First-principles data

formula  space group  case  method  result
Y3Pt4Si4  #71  -  r²SCAN  intraband plasma frequency 3.77 eV; RMS Fermi velocity 4.15 ×10⁵ m/s; resistivity–mean free path product (ρλ) 15.3 ×10⁻¹⁶ Ω m²; minimum unscreened plasma frequency 3.21 eV; maximum plasma frequency 4.17 eV; ρ0λ along the best axis 12.2 ×10⁻¹⁶ Ω m²
BaLaAgTe2S  #63  at 600 kelvin  r2SCAN+rVV10  100 × F_cubic/F_harmonic at classical thermal displacements 29; percentage contribution of four-phonon processes to the scattering of heat-carrying phonons 16; coherences' conductivity κC as a percentage of total lattice thermal conductivity 14
La5Sb3Br  P63/mcm  (0001) surface, ending in 2 La (out of La2Br) over La3Sb3  r2SCAN+rVV10  work function 2.5 eV
Cr2Ni3Rh3  #47  -  r²SCAN  Cr 3d contribution to N(EF) in states per eV per Cr atom 0.96; Ni 3d contribution to N(EF) in states per eV per Ni atom 0.86; Rh 4d contribution to N(EF) in states per eV per Rh atom 0.66
ordered MgTe0.5Se0.5  #166  -  r²SCAN  me* 0.27 m_e
Nb4Cu3Rh  #47  in the Nb4Ir3Rh lattice  r²SCAN  D(E) averaged from about 0.2 eV below to about 0.2 eV above EF 0.851 states/eV per atom
TlNiRhCl6  #149  -  r2SCAN+U+rVV10  avg. Bader charge (Tl) 0.80 e; avg. Bader charge (Ni) 1.17 e; avg. Bader charge (Rh) 1.03 e; avg. Bader charge (Cl) -0.50 e
DyPtAl  Pnma  -  r²SCAN  bulk modulus 124 GPa